trigonal Al3IrRe (P3m1) | r2SCAN | unit cell volume (5 atoms): 79.50 Å³
monoclinic Co4Ga2Y3 (C2/m) | r2SCAN | volume of the conventional unit cell: 329.0 Å³ | number of formula units Z: 2
triclinic Cu5S4Te (P1) | r2SCAN | unit cell volume: 549.3 Å³ | number of formula units Z: 3
orthorhombic AgAuBa4O6 (Cmcm) | r2SCAN | cell volume (Z = 4): 881.3 Å³